Computed values

Crystal & Space group & Method & Volume [Å³/atom] \\
\hline
Sr2YScAg4Zn4 & C2/m & hybrid DFT (HSE06) & 23.5 \\
orthorhombic Zr$_2$NiIr & Pmn2$_1$ & DFT (r2SCAN) & 17.6 \\
monoclinic ordered AlGaS$_{2.5}$Se$_{0.5}$ & C2 & mBEEF & 18.2 \\
tetragonal ordered K$_{0.5}$Rb$_{0.5}$Cl$_2$F & P4/mmm & DFT (r2SCAN) & 25.7 \\